DFT results

| Compound | Symmetry | Theory | Result |
|---|---|---|---|
| LaScCu2O4 | P-3m1, #164 | r2SCAN | unit cell volume 124.4 Å³; number of formula units Z 1; volume per atom 15.55 Å³ |
| Fe2Si3Ge5As3P5 | P1, #1 | r2SCAN | unit cell volume 314.9 Å³; number of formula units Z 1 |
| BaAuO2 | P63/mmc | MACE-MPA-0 (machine-learned potential) | unit cell volume (8 atoms) 191.2 Å³ |
| dolomite-type MgSn(BO3)2 | - | r²SCAN+rVV10 | unit cell volume (hexagonal axes, 30 atoms) 285.0 Å³ |
| L1₁-ordered CuPt | - | AM05 | unit cell volume (hexagonal axes) 79.86 Å³; number of formula units Z 3 |
| LuRh2Tl | Fm-3m, #225 | r2SCAN | unit cell volume 283.5 Å³; number of atoms in the cell 16 |
| UCo3B2 | P6/mmm | r2SCAN | unit cell volume 63.84 Å³; number of atoms in the cell 6; volume per atom 10.64 Å³ |
| BaAu4ZnIn | I-4m2 | PBEsol | unit cell volume (Z = 2) 287.1 Å³ |
| BaCoF4 | Cmc21 | r2SCAN | unit cell volume 355.9 Å³; number of formula units Z 4; volume per atom 14.83 Å³ |
| K2HfWO6 | Fm-3m | r2SCAN | unit cell volume 516.8 Å³; number of atoms in the cell 40 |
| Ta3NbV2C6 | P3m1 | PET-OMAD-S (machine-learned potential) | unit cell volume 122.9 Å³; number of formula units Z 1 |
| RuSbO4 | P2/c, #13 | r2SCAN | unit cell volume (Z = 2) 134.0 Å³; volume per atom 11.17 Å³ |
| BeMg4SSe4 | R3m, #160 | PBEsol | unit cell volume (hexagonal axes) 704.6 Å³; number of atoms in the cell 30; volume per atom 23.49 Å³ |
| Ag2Te | Cmcm | PET-OMAD-S (machine-learned potential) | unit cell volume 299.6 Å³; number of atoms in the cell 12 |
| Cd3(AsO4)2 | P2_1/c, #14 | r²SCAN+rVV10 | unit cell volume 716.0 Å³; number of atoms in the cell 52 |
| CaBeSiO4 | Cc, #9 | r2SCAN | unit cell volume (28 atoms) 311.9 Å³ |
| AlWMo2 | P2/m, #10 | r2SCAN | unit cell volume 62.07 Å³; number of formula units Z 1; volume per atom 15.52 Å³ |
| MgZn2Te3 | P6_3mc, #186 | PBE+D3(BJ) | unit cell volume (12 atoms) 355.1 Å³ |
| HfSi7C8 | P3m1, #156 | GFN1-xTB (tight binding) | unit cell volume 190.2 Å³; number of atoms in the cell 16 |
| Cu2SnO5 | P1, #1 | r²SCAN+rVV10 | unit cell volume 459.2 Å³; number of formula units Z 5 |
| SnGe2S2O4 | P1, #1 | r2SCAN | unit cell volume (Z = 1) 160.8 Å³; volume per atom 17.87 Å³ |
| Cu2SiS3 | Imm2, #44 | MACE-MPA-0 (machine-learned potential) | unit cell volume 213.1 Å³; number of atoms in the cell 12 |
| PbGe | P3m1, #156 | HSE06 | unit cell volume 253.4 Å³; number of formula units Z 4 |
| Cu8O3S | P-42m, #111 | PBEsol | unit cell volume (Z = 1) 168.2 Å³ |
| LiHg2TlSe3S | Cm, #8 | PBEsol | unit cell volume (Z = 2) 429.5 Å³ |
| ordered Nb0.5Ta0.5P | P-6m2, #187 | PBE | unit cell volume 63.94 Å³; number of atoms in the cell 4; volume per atom 15.98 Å³ |
| GaAlS3 | Cc | r2SCAN | unit cell volume (Z = 4) 438.4 Å³ |
| Ce2PmSmN4 | P2/m | r2SCAN | unit cell volume 130.4 Å³; number of atoms in the cell 8; volume per atom 16.30 Å³ |
| Fe7Ga | I4/mmm, #139 | r²SCAN+rVV10 | unit cell volume 188.0 Å³; number of formula units Z 2 |
| elpasolite Na2LiAlH6 | - | PBEsol | unit cell volume (Z = 4) 385.9 Å³; volume per atom 9.649 Å³ |
| TiAgCu4 | F-43m, #216 | HSE06 | unit cell volume (Z = 4) 323.6 Å³; volume per atom 13.48 Å³ |
| ordered Cd0.5Zn0.5Se | P-4m2, #115 | PBE | unit cell volume (4 atoms) 105.6 Å³; volume per atom 26.40 Å³ |